Calculations on Sr3In8Sn3 (Immm, orthorhombic) with r2SCAN meta-GGA yield a N(EF) including spin-orbit coupling of 0.33 per eV per atom.